Mg2Nb2O7 (P-1) by DFT (r2SCAN) -> low-frequency dielectric constant 14
InAl₃P₄ (P3m1), under +4.5% shear between [0001] and [11̄00] by DFT (PBEsol) -> low-frequency dielectric constant 11